First-principles data

We ran DFT (r2SCAN) on a (110)-oriented surface of orthorhombic MgGeN₂ (space group Pna2₁, #33) and found that its surface energy is 1.92 J/m2.
When hexagonal Cs₂K₃CuAs₂ (space group P6₃/mmc, #194) is calculated with r2SCAN+rVV10, the energy above hull is 10 meV/atom, the cohesive energy is 2.28 eV/atom and the density is 3.44 g/cm³.
When orthorhombic Ag₄Cd (space group Immm, #71) is calculated with DFT (r2SCAN), the lowest optical phonon at the zone centre (negative if imaginary) is 52.21 cm⁻¹.
We ran r2SCAN+rVV10 on cubic CuS₂ (space group Pa3̄, #205) and found that its energy of formation is -0.21 eV/atom.
When orthorhombic CsCF₅ (space group Amm2, #38) is calculated with DFT (r2SCAN), the electron density of states mass is 0.61 m_e, the effective density of conduction states at 300 K is 1.2e+19 per cm³, the distance to the next conduction band is 2.12 eV, the hole mass is 4.3 m_e, the hole density of states mass is 11 m_e and the effective density of valence states at 300 K is 8.7e+20 per cm³.
We ran HSE06+D3 on tetragonal PbSiAs₂ (space group I4̄2d, #122) and found that its energy of formation is 0.03 eV/atom.
We ran DFT (r2SCAN) on cubic NiInGa (space group F4̄3m, #216) (remark: metallic, and in good metals electrons carry most of the heat) and found that its bulk over shear modulus is 2.76, its longitudinal sound speed is 4.45 km/s, its transverse sound speed is 2.20 km/s, its mean sound speed is 2.47 km/s, its Debye temperature is 284 K and its minimum lattice thermal conductivity is 0.74 W/(m K).
We ran r2SCAN with HSE06 band edges on the point defect Cl(O) in monoclinic SrMoO₄ (space group P2₁/c, #14) (at (0.34, 0.6, 0.01) on a 4e lattice site) (remark: further charges may be stable) and found that its unpaired electrons (charge +1) is 0.00 and its unpaired electrons (charge 0) is 1.
We ran PBE+U on monoclinic CrP₄ (space group C2/c, #15) (remark: in its own antiferromagnetic order) and found that its net moment is 0.00 μB/atom.
We ran DFT (r2SCAN) on monoclinic Ni₂Pd₃Pt (space group C2/m, #12) and found that its resistivity times mean free path along worst axis is 13.1 ×10⁻¹⁶ Ω m² and its spin polarisation of current is 39 %.
We ran HSE06+BSE on monoclinic NaSbTi₂O₆ (space group C2/m, #12) and found that its binding energy of the lowest direct exciton is 0.468 eV, its energy of the lowest bright exciton is 2.672 eV and its refractive index at 589 nm with excitons is 2.529.
When Na3PaPu2Se6 (space group C2/m) is calculated with r2SCAN+rVV10, the mean Bader basin volume (Na) is 9.6 Å³, the mean Bader basin volume (Pa) is 21.6 Å³, the mean Bader basin volume (Pu) is 22.2 Å³ and the mean Bader basin volume (Se) is 37.0 Å³.